r²SCAN, with faces that a learned potential relaxed and DFT didn't gives In2(CN2)3 in R-3c a 5 nm particle formation energy from slabs optimized with a machine learning potential rather than DFT of 0.034 eV/atom.
r²SCAN+rVV10, with faces that a learned potential relaxed and DFT didn't predicts that K$_2$TeSe$_2$ in Cmc2$_1$ has a 5 nm particle formation energy from slabs optimized with a machine learning potential rather than DFT of -0.905 eV/atom.